Calculated properties

r2SCAN with HSE06 band edges predicts that V_O in sillenite Bi12GeO20 (Wyckoff position 8c at (0.1, 0.1, 0.1), growth conditions giving the defect its lowest formation energy) (remark: further charges may be stable) has an E_f(q = +2, EF = E_VBM) of -3.29 eV, an E_f(q = +1, EF = E_VBM) of -0.33 eV and an E_f(q = 0, EF = E_VBM) of 1.40 eV.

r2SCAN with HSE06 band edges gives H_i in orthorhombic ScAlN2 (Pmc21) (optimal growth conditions for forming the defect) an E_f(q = +1, EF = E_VBM) of -0.65 eV and an E_f(q = -1, EF = E_VBM) of 4.16 eV.

r2SCAN with HSE06 band edges gives V_Rb in hexagonal Rb2ThF6 (P-62m) (optimal growth conditions for forming the defect) (remark: further charges may be stable) an E_f(q = +1, EF = E_VBM) of 1.79 eV, an E_f(q = 0, EF = E_VBM) of 1.07 eV and an E_f(q = -1, EF = E_VBM) of 3.48 eV.

r2SCAN with HSE06 band edges gives F on O's site in SrAgAsO4 (Cmcm) (site 8f at 0 0.25 0.56, in equilibrium with the phases into which the crystal would decompose) an E_f(q = +1, EF = E_VBM) of 0.22 eV and an E_f(q = -1, EF = E_VBM) of 3.75 eV.

r2SCAN with HSE06 band edges gives Ti vacancy in HfTiO4 (P-1) (in the growth that favours it most) an E_f(q = +1, EF = E_VBM) of 5.29 eV, an E_f(q = -1, EF = E_VBM) of 8.21 eV, an E_f(q = -2, EF = E_VBM) of 10.11 eV, an E_f(q = -3, EF = E_VBM) of 12.41 eV and an E_f(q = -4, EF = E_VBM) of 14.40 eV.

r2SCAN with HSE06 band edges predicts that O_F in α-aluminium trifluoride (optimal growth conditions for forming the defect) has an E_f(q = +1, EF = E_VBM) of -0.04 eV, an E_f(q = 0, EF = E_VBM) of 1.85 eV and an E_f(q = -1, EF = E_VBM) of 7.08 eV.

r2SCAN+rVV10 with HSE06 band edges gives In on Bi's site in Bi4In2S9 (P-3c1) (site 4d at 1/3 2/3 0.31, in the growth that favours it most) (remark: further charges may be stable) an E_f(q = 0, EF = E_VBM) of -0.05 eV.

r2SCAN with HSE06 band edges predicts that V_I in orthorhombic Ra2B5O9I (Pnn2) (2b (0 0.5 -0.13), allowed μi giving the lowest defect E_form) has an E_f(q = +1, EF = E_VBM) of -2.77 eV, an E_f(q = 0, EF = E_VBM) of 0.78 eV and an E_f(q = -1, EF = E_VBM) of 5.87 eV.

r2SCAN with HSE06 band edges gives Mg_i in orthorhombic Mg3WN4 (Pmn21) (optimal growth conditions for forming the defect) an E_f(q = +2, EF = E_VBM) of -2.24 eV and an E_f(q = +1, EF = E_VBM) of 1.31 eV.

r2SCAN+rVV10 with HSE06 band edges predicts that V_Cd in orthorhombic Cd4Te3S (Pmn21) (4b (0.23 0.68 0.0), allowed μi giving the lowest defect E_form) (remark: further charges may be stable) has an E_f(q = +2, EF = E_VBM) of 1.37 eV, an E_f(q = 0, EF = E_VBM) of 1.99 eV, an E_f(q = -1, EF = E_VBM) of 2.25 eV and an E_f(q = -2, EF = E_VBM) of 3.06 eV.

r2SCAN with HSE06 band edges predicts that O_P in monoclinic AgGeSiP3 (Cm) (2a site (0.5, 0, 0.29), most favorable growth conditions for the defect) has an E_f(q = -1, EF = E_VBM) of 1.69 eV.

r2SCAN with HSE06 band edges predicts that Ti_i in monoclinic Cu2TiSe3 (C2/m) (optimal growth conditions for forming the defect) (remark: further charges may be stable) has an E_f(q = +4, EF = E_VBM) of 0.58 eV and an E_f(q = +3, EF = E_VBM) of 0.43 eV.

r2SCAN+rVV10 with HSE06 band edges gives K_Ba in monoclinic Ba2SiSe4 (P21/m) (Wyckoff position 2e (0.3, 0.25, 0.58), at the chemical potential limit most favorable to the defect) (remark: further charges may be stable) an E_f(q = 0, EF = E_VBM) of 0.35 eV and an E_f(q = -1, EF = E_VBM) of 1.02 eV.

r2SCAN with HSE06 band edges predicts that Zr on La's site in tetragonal LaVO4 (I41/amd) (in the growth that favours it most) (remark: further charges may be stable) has an E_f(q = +1, EF = E_VBM) of -2.37 eV and an E_f(q = 0, EF = E_VBM) of 1.34 eV.

r2SCAN with HSE06 band edges gives C_O in orthorhombic PtP2O6 (Pmna) (Wyckoff position 4g (0.25, 0.35, 0.25), chemical potential limit giving the lowest defect formation energy) (remark: further charges may be stable) an E_f(q = 0, EF = E_VBM) of 6.33 eV, an E_f(q = -1, EF = E_VBM) of 8.32 eV and an E_f(q = -2, EF = E_VBM) of 11.91 eV.

r2SCAN with HSE06 band edges predicts that Al_Zn in tetragonal Zn2SnSiAs4 (I-4) (2a site (0, 0, 0), most favorable growth conditions for the defect) has an E_f(q = +1, EF = E_VBM) of -0.41 eV, an E_f(q = 0, EF = E_VBM) of 0.94 eV and an E_f(q = -1, EF = E_VBM) of 2.96 eV.

r2SCAN with HSE06 band edges predicts that V_F in monoclinic SrYF5 (C2/c) (8f site at (0.24, 0.46, 0.6), most favorable growth conditions for the defect) (remark: further charges may be stable) has an E_f(q = +1, EF = E_VBM) of -6.52 eV, an E_f(q = 0, EF = E_VBM) of 0.88 eV and an E_f(q = -1, EF = E_VBM) of 9.16 eV.

r2SCAN with HSE06 band edges gives V_Se in tetragonal AgCuAl2Se4 (I-42m) (optimal growth conditions for forming the defect) an E_f(q = +2, EF = E_VBM) of 1.60 eV, an E_f(q = +1, EF = E_VBM) of 2.60 eV, an E_f(q = 0, EF = E_VBM) of 2.08 eV, an E_f(q = -1, EF = E_VBM) of 3.14 eV and an E_f(q = -2, EF = E_VBM) of 5.01 eV.

r2SCAN with HSE06 band edges predicts that interstitial O in alpha-quartz-type GaAsO4 (P3121) (in the growth that favours it most) has an E_f(q = +3, EF = E_VBM) of -0.76 eV, an E_f(q = +1, EF = E_VBM) of 1.41 eV, an E_f(q = 0, EF = E_VBM) of 3.18 eV, an E_f(q = -1, EF = E_VBM) of 6.60 eV and an E_f(q = -2, EF = E_VBM) of 10.34 eV.

r2SCAN with HSE06 band edges gives Mg_Cu in trigonal CuScS2 (P3m1) (optimal growth conditions for forming the defect) an E_f(q = +1, EF = E_VBM) of 0.00 eV and an E_f(q = 0, EF = E_VBM) of 1.86 eV.

r2SCAN+rVV10 with HSE06 band edges predicts that V_O in tetragonal LaBiOS2 (optimal growth conditions for forming the defect) (remark: further charges may be stable; The perfect crystal gains by a distortion that a defect or a carrier set off in another calculation, so it is probably unstable at 0 K, and these numbers are for the undistorted form) has an E_f(q = +2, EF = E_VBM) of -2.12 eV, an E_f(q = +1, EF = E_VBM) of -0.89 eV and an E_f(q = 0, EF = E_VBM) of 0.35 eV.

r2SCAN+rVV10 with HSE06 band edges predicts that V_Ba in CaAl2Si2-type BaMg2As2 (optimal growth conditions for forming the defect) (remark: further charges may be stable) has an E_f(q = +2, EF = E_VBM) of 2.62 eV, an E_f(q = -1, EF = E_VBM) of 2.43 eV and an E_f(q = -2, EF = E_VBM) of 2.94 eV.

r2SCAN with HSE06 band edges predicts that F_O in tetragonal CaCu2O4 (I41/a) (equilibrated with the crystal's decomposition phases) has an E_f(q = +1, EF = E_VBM) of -0.39 eV, an E_f(q = 0, EF = E_VBM) of 1.18 eV and an E_f(q = -1, EF = E_VBM) of 3.17 eV.

r2SCAN with HSE06 band edges predicts that H_i in monoclinic Cu2HgSnSe3S (Cm) (optimal growth conditions for forming the defect) has an E_f(q = +1, EF = E_VBM) of 0.87 eV and an E_f(q = 0, EF = E_VBM) of 1.27 eV.

r2SCAN+rVV10 with HSE06 band edges predicts that Te_Ga in monoclinic Ga2TeS2 (Cc) (4a site (0, 0.07, 0), most favorable growth conditions for the defect) has an E_f(q = +3, EF = E_VBM) of 1.20 eV, an E_f(q = +1, EF = E_VBM) of 1.24 eV, an E_f(q = 0, EF = E_VBM) of 2.41 eV, an E_f(q = -1, EF = E_VBM) of 3.70 eV and an E_f(q = -2, EF = E_VBM) of 5.71 eV.

r2SCAN with HSE06 band edges gives V_La in tetragonal SrLa2S2F4 (I4/mmm) (optimal growth conditions for forming the defect) an E_f(q = +3, EF = E_VBM) of 0.24 eV, an E_f(q = +2, EF = E_VBM) of 0.98 eV, an E_f(q = +1, EF = E_VBM) of 1.30 eV, an E_f(q = 0, EF = E_VBM) of 3.02 eV, an E_f(q = -1, EF = E_VBM) of 3.72 eV and an E_f(q = -2, EF = E_VBM) of 5.47 eV.

r2SCAN with HSE06 band edges gives Mg_Te in rhombohedral magnesium orthotellurate (R-3) (3a site (0, 0, 0), most favorable growth conditions for the defect) an E_f(q = -3, EF = E_VBM) of 15.47 eV and an E_f(q = -4, EF = E_VBM) of 19.92 eV.

r2SCAN+rVV10 with HSE06 band edges gives Mg_Hg in tetragonal MgHgSn2P4 (I-4) (optimal growth conditions for forming the defect) (remark: Its formation energy is below zero at every Fermi level, so either the crystal takes up this defect in bulk, or a competing phase that would limit it isn't listed) an E_f(q = 0, EF = E_VBM) of -0.38 eV.

r2SCAN with HSE06 band edges predicts that H_i in monoclinic Dy2OS2 (P21/c) (optimal growth conditions for forming the defect) has an E_f(q = +1, EF = E_VBM) of 0.02 eV, an E_f(q = 0, EF = E_VBM) of 2.70 eV and an E_f(q = -1, EF = E_VBM) of 3.85 eV.

r2SCAN with HSE06 band edges gives Cl_O in monoclinic Y4Al2O9 (P21/c) (Wyckoff position 4e (0.08, 0.51, 0.39), at the chemical potential limit most favorable to the defect) an E_f(q = +1, EF = E_VBM) of -3.46 eV and an E_f(q = -1, EF = E_VBM) of 7.44 eV.

r2SCAN with HSE06 band edges gives interstitial Cu in Au2(Se2O5)(SeO3)2 (C2/c) (in equilibrium with the phases into which the crystal would decompose) (remark: further charges may be stable) an E_f(q = 0, EF = E_VBM) of 2.14 eV.

r2SCAN+rVV10 with HSE06 band edges gives Al on Mg's site in MgHg2CdTe4 (I-42m) (in the growth that favours it most) an E_f(q = +1, EF = E_VBM) of -0.67 eV and an E_f(q = 0, EF = E_VBM) of 0.44 eV.